DFT results

Formula; Space group; Method; Unit cell volume (4 atoms) [Å³]; Volume per atom [Å³]
delta-AuSn; P6₃/mmc; DFT (PBEsol); 90.22; 22.55